Simulation summary

PtS (No. 216) | M06-SX (remark: doubtful: it includes the strain energy of another functional's geometry) | energy relative to the P42/mmc structure: 835.8 meV/atom